compound, symmetry, functional, lowest ω_opt(Γ) (< 0 if imaginary) [cm^-1]
copper mercury aluminum sulfide CuHg2AlS4, I-42m, r2SCAN, 41.68